Calculated properties

| crystal | symmetry | system | functional | cubic anharmonicity of the forces at classical thermal amplitudes as a percentage of the harmonic term | percent of heat-carrying phonon scattering due to four-phonon processes | coherence contribution to lattice thermal conductivity in percent |
|---|---|---|---|---|---|---|
| NiCrTiS4 | Imma | at 300 K | r²SCAN | 19 | 8 | 4 |